DFT results

* HfCoZn2 [Pmmn]: r2SCAN+SOC orbital moments (spins along c, Hf) -0.004 μB, orbital moments (spins along c, Co) 0.082 μB, orbital moments (spins along b, Hf) -0.011 μB, orbital moments (spins along b, Co) 0.059 μB
* LaFeO4 [No. 141]: r2SCAN+SOC orbital moments (spins along c, O) 0.000 μB, orbital moments (spins along a, O) 0.004 μB
* Zr2CoSi [No. 38]: r2SCAN+SOC orbital moments (spins along b, Co) 0.062 μB, orbital moments (spins along c, Co) 0.064 μB
* Rh5CuZn4 [No. 123]: r2SCAN+SOC orbital moments (spins along c, Cu) 0.008 μB, orbital moments (spins along a, Cu) 0.010 μB
* NiPd6Sb [No. 12]: r2SCAN+SOC orbital moments (spins along b, Ni) 0.073 μB
* CsCl-type VMn: r2SCAN+SOC orbital moments (spins along a, V) -0.024 μB, orbital moments (spins along a, Mn) 0.006 μB
* Sc12Co6Si [No. 204]: r2SCAN+SOC orbital moments (spins along a, Sc) -0.002 μB, orbital moments (spins along a, Co) 0.028 μB
* ScTa3Fe8 [No. 160]: r2SCAN+SOC orbital moments (spins along c, Sc) -0.007 μB, orbital moments (spins along a, Sc) -0.005 μB
* Ni4PtCu [Cmmm]: r2SCAN+SOC orbital moments (spins along c, Pt) 0.091 μB, orbital moments (spins along a, Pt) 0.082 μB
* Sc2MnIn [P4/mmm]: r2SCAN+SOC orbital moments (spins along c, In) -0.001 μB
* Ti2CrIn [P4/mmm]: r2SCAN+SOC orbital moments (spins along a, Ti) -0.009 μB
* Nb2CoPt9 [No. 123]: r2SCAN+SOC orbital moments (spins along a, Co) 0.089 μB, orbital moments (spins along b, Co) 0.079 μB